DFT results

DFT-r2SCAN run on orthorhombic GdHfSn [Pnma, no. 62] finished: cell volume V (Z = 4) = 314.0 Å³
PET-MAD-S 1.6 (machine-learned potential) run on rhombohedral Al2O3 [R3m, no. 160] finished: unit-cell volume (hexagonal axes) = 135.9 Å³, number of formula units Z = 3
DFT-PBEsol run on hexagonal MnO4Rb6 [P6_3mc, no. 186] (remark: not the ground state) finished: cell volume (Z = 2) = 474.4 Å³
DFT-PBE run on Mn3Co3Sn2 [P4mm] (remark: not the ground state) finished: volume of the conventional unit cell (Z = 1) = 112.5 Å³
DFT-r2SCAN run on orthorhombic MoTaW5 [Fmm2, no. 42] finished: volume of the conventional unit cell = 451.2 Å³, number of atoms in the cell = 28
r2SCAN+rVV10 run on tetragonal La4SrTe5 [I4/mmm, no. 139] finished: cell volume (Z = 2) = 683.8 Å³
DFT-PBEsol run on cubic O3PbRu [Pm-3m, no. 221] finished: volume of the conventional unit cell = 60.65 Å³, number of formula units Z = 1
r2SCAN+D4 run on orthorhombic CsPbBr3 [Pnma] finished: unit cell volume (20 atoms) = 798.6 Å³